Compound	Space group	Theory	Result
trigonal Ga3B3As4Bi2	P3m1	PBEsol	unit cell volume (12 atoms) 246.4 Å³; volume per atom 20.53 Å³
LiFeZnP2	Pccm	r2SCAN	unit cell volume 177.1 Å³; number of atoms in the cell 10; volume per atom 17.71 Å³
Rb3V2F9	P63/mmc	PBE+U	unit cell volume (Z = 2) 497.8 Å³
Ba16Mn7GeO32	C2/m	r2SCAN+U	unit cell volume 1644 Å³; number of formula units Z 2